First-principles data

Crystal & Space group & Theory & Result \\
\hline
TaNbNi2Si2 & Pmn21 & PBE & volumetric mass density 9.11 g/cm3; energy above the convex hull of competing phases -1 meV atom⁻¹; E$_{coh}$ per atom 6.34 eV per atom; total density of states (TDOS) at E$_{F}$ 0.62 per eV per atom \\
RbScAs$_{2}$O$_{7}$ & #14 & r2SCAN & calculated bandgap 4.63 eV \\
LiAsO2 & P21 & r2SCAN & formation enthalpy -1.65 eV per atom \\
BiAuS$_{2}$ & #152 & r2SCAN+D4 & mean atomic volume 24.8 Å³ per atom \\